Compound & Theory & Remark & Static dielectric constant \\
\hline
amorphous Ge$_{14}$Te$_{86}$ & r²SCAN+rVV10 & a learned potential made the glass & 37.8 \\
amorphous Al63Zr37 oxide & DFT-r2SCAN & a learned potential made the glass & 14.033 \\
amorphous Al61Y39 oxide & DFT-r2SCAN & a learned potential made the glass & 13.292 \\
amorphous Ge$_{30}$Ga$_9$Te$_{31}$Se$_{30}$ & DFT-r2SCAN & a learned potential made the glass & 19.142 \\
amorphous Si34Ge33Te33 & DFT-r2SCAN & a learned potential made the glass & 19.2 \\
amorphous In79Zn14Ga7 oxide & DFT-r2SCAN & a learned potential made the glass & 14.962 \\
amorphous Ge27Sb19Se54 & DFT-r2SCAN & a learned potential made the glass & 19.330 \\
amorphous 67SnO$_2$-20SiO$_2$-13MgO (mol%) & DFT-r2SCAN & a learned potential made the glass & 11.237 \\
amorphous 78.2SiO$_2$-14.9B$_2$O$_3$-6.9MgO (mol%) & DFT-r2SCAN & a learned potential made the glass & 4.23 \\
amorphous Si$_{0.8}$B$_{0.2}$O$_{0.391}$N$_{1.006}$ & DFT-r2SCAN & a learned potential made the glass & 6.903 \\
amorphous Ge$_{26}$Se$_{74}$ & DFT-r2SCAN & a learned potential made the glass & 7.963 \\
amorphous 77.1SiO$_2$-6.7Y$_2$O$_3$-11.2CaO-5Na$_2$O (mol%) & DFT-r2SCAN & a learned potential made the glass & 6.45 \\
amorphous Si$_{0.61}$Sr$_{0.21}$Al$_{0.18}$O$_{0.68}$N$_{0.68}$ & DFT-r2SCAN & a learned potential made the glass & 9.422 \\
amorphous 65.4HfO$_2$-11.7La$_2$O$_3$-11.7Y$_2$O$_3$-11.1SiO$_2$ (mol%) & DFT-r2SCAN & a learned potential made the glass & 19.762 \\
amorphous 51TiO$_2$-49MgO (mol%) & DFT-r2SCAN & a learned potential made the glass & 20.3 \\
amorphous Al30Ti24Si23Y23 oxide & DFT-r2SCAN & a learned potential made the glass & 12.526 \\
amorphous Si56H44 at 2.072 g/cm³ & DFT-r2SCAN & a learned potential made the glass & 11.725 \\
amorphous Hf50Ti22Zr18Si10 oxide & DFT-r2SCAN & a learned potential made the glass & 20.192 \\
amorphous Si$_{51}$H$_{49}$ (1.882 g/cc) & DFT-r2SCAN & a learned potential made the glass & 9.733 \\
amorphous Al44Hf37Mg19 oxide & DFT-r2SCAN & a learned potential made the glass & 13.097 \\
amorphous 49.4ZrO$_2$-12.4La$_2$O$_3$-22.5SiO$_2$-15.7HfO$_2$ (mol%) & DFT-r2SCAN & a learned potential made the glass & 19.2 \\
amorphous Sb$_{14}$In$_7$Ge$_5$Se$_{74}$ & DFT-r2SCAN & a learned potential made the glass & 15.549 \\
amorphous Ge$_{25}$Si$_{22}$Se$_{53}$ & DFT-r2SCAN & a learned potential made the glass & 12.142 \\
amorphous Si$_{0.81}$Al$_{0.19}$O$_{0.762}$N$_{0.762}$ & DFT-r2SCAN & a learned potential made the glass & 6.807 \\